compound  space group  theory  result
Hg4As2O7  Pnma, No. 62  r2SCAN  unit cell volume 902.7 Å³; number of atoms in the cell 52; volume per atom 17.36 Å³
WReS2Te2  Pmn21, No. 31  rev-vdW-DF2  unit cell volume (Z = 2) 259.6 Å³
Hg2Cd  I4/mmm, No. 139  r2SCAN  unit cell volume 143.4 Å³; number of atoms in the cell 6
ErNbO4  I41/a  r2SCAN  unit cell volume (24 atoms) 289.0 Å³
Ag3VS3Se  R3m  r²SCAN+SOC  unit cell volume (hexagonal axes, Z = 3) 654.1 Å³
Cu3NiO6  R-3m, No. 166  r²SCAN+U  unit cell volume (hexagonal axes, Z = 3) 406.5 Å³
rock-salt lithium chloride  Fm-3m, No. 225  LDA  unit cell volume (Z = 4) 122.3 Å³
CaV3O8  P21/m, No. 11  r²SCAN+U  unit cell volume (Z = 2) 301.4 Å³; volume per atom 12.56 Å³
Sr2YMnO5  Cmc21, No. 36  r²SCAN+U  unit cell volume (Z = 4) 517.3 Å³
Sr3MgO  Pm-3m, No. 221  AM05  unit cell volume (Z = 1) 144.3 Å³
VSO4  Cmcm, No. 63  r²SCAN+U  unit cell volume 277.7 Å³; number of atoms in the cell 24
Tl2BiP2S7  C2/c, No. 15  LDA  unit cell volume 2272 Å³; number of formula units Z 8